When the (10-14) surface of VSiF6 (space group R-3) (ending in F over F and VSiF2) is calculated with r2SCAN+U, the γ_surf is 1.0 J/m².